the Ba-Ru-Zn compound Ba2RuZn4 (I4/mmm) was studied in r²SCAN, where its energy above hull equals 79 meV/atom, its cohesive energy equals 2.44 eV/atom, its states at Fermi level equals 0.72 per eV per atom, its unenhanced Sommerfeld coefficient equals 11.83 mJ/(mol K²) and its density equals 5.23 g/cm³.